tetragonal HfV<sub>2</sub>In<sub>4</sub> [#139] by DFT-LDA (remark: doubtful: it includes the strain energy of another functional's geometry) => E<sub>f</sub> 0.1 eV per atom
trigonal Hf<sub>3</sub>V<sub>8</sub>W [#156] by r²SCAN => E<sub>f</sub> 0.0 eV per atom
rhombohedral SnBiSb<sub>2</sub> [#166] by r2SCAN+rVV10 => E<sub>f</sub> 0.0 eV per atom
Sr2SnCl8 [C2/m] by DFT-LDA (remark: doubtful: it includes the strain energy of another functional's geometry) => E<sub>f</sub> -1.9 eV per atom